Compound, Space group, Method, Remark, Mean AM spin splitting at the HSE06 level [eV]
orthorhombic gadolinium scandate, -, a test of r2SCAN's magnetic order (no splitting calculated), not an altermagnet, 0.000
copper oxyselenite, P4₁, HSE06, -, 0.071